{"formula": "film of PtF4(100) on PbClF(001)", "xc": "r2SCAN+rVV10 with HSE06 band edges", "VBO (PtF4 relative to PbClF) [eV]": -0.90}
{"formula": "film of Ta2O5(100) on Te2O5(001)", "xc": "r2SCAN+rVV10 with HSE06 band edges", "VBO (Ta2O5 relative to Te2O5) [eV]": -0.0874, "CBO (Ta2O5 relative to Te2O5) [eV]": 1.26}
{"formula": "film of AgAlTe2(101) on CdTe(100), lattice match 2", "xc": "r2SCAN+rVV10 with HSE06 band edges", "VBO (AgAlTe2 relative to CdTe) [eV]": 0.169, "CBO (AgAlTe2 relative to CdTe) [eV]": 0.840}
{"formula": "R-3m Ba2PCl(10-14) on Pm-3m Mg3NF3(100)", "xc": "r2SCAN+rVV10 with HSE06 band edges", "VBO (Ba2PCl relative to Mg3NF3) [eV]": 1.80, "CBO (Ba2PCl relative to Mg3NF3) [eV]": -1.87}
{"formula": "F-43m NbFeSb(100) on C2/m Ga2O3(100)", "xc": "r2SCAN+rVV10 with HSE06 band edges", "VBO (NbFeSb relative to Ga2O3) [eV]": 3.07, "CBO (NbFeSb relative to Ga2O3) [eV]": 0.155}
{"formula": "P-4m2 InGaAs2(100) [zincblende (110)] on F-43m GaAs(110)", "xc": "r2SCAN+rVV10 with HSE06 band edges", "VBO (InGaAs2 relative to GaAs) [eV]": 0.139, "CBO (InGaAs2 relative to GaAs) [eV]": -0.607}
{"formula": "film of ZnO(10-10) on Zr3N4(100)", "xc": "r2SCAN+rVV10 with HSE06 band edges", "VBO (ZnO relative to Zr3N4) [eV]": -1.32, "CBO (ZnO relative to Zr3N4) [eV]": -0.754}
{"formula": "Fm-3m CaO(100) on P-4m2 AlInP2(100) [zincblende (110)]", "xc": "r2SCAN+rVV10 with HSE06 band edges", "VBO (CaO relative to AlInP2) [eV]": -2.12, "CBO (CaO relative to AlInP2) [eV]": 1.00}
{"formula": "film of GeSe(001) on AlInP2(001) [zincblende (100)]", "xc": "r2SCAN+rVV10 with HSE06 band edges", "VBO (GeSe relative to AlInP2) [eV]": 0.31, "CBO (GeSe relative to AlInP2) [eV]": -0.54}
{"formula": "film of CdBr2(0001) [4H polytype] on La2O2S(0001)", "xc": "r2SCAN+rVV10 with HSE06 band edges", "VBO (CdBr2 relative to La2O2S) [eV]": -2.47, "CBO (CdBr2 relative to La2O2S) [eV]": -2.66}
{"formula": "film of MgF2(100) on GaO2H(100)", "xc": "r2SCAN+rVV10 with HSE06 band edges", "VBO (MgF2 relative to GaO2H) [eV]": -2.48, "CBO (MgF2 relative to GaO2H) [eV]": 1.63}
{"formula": "film of WO3(001) on Cu2HgGeS4(001)", "xc": "r2SCAN+rVV10 with HSE06 band edges", "VBO (WO3 relative to Cu2HgGeS4) [eV]": -2.22, "CBO (WO3 relative to Cu2HgGeS4) [eV]": -1.64}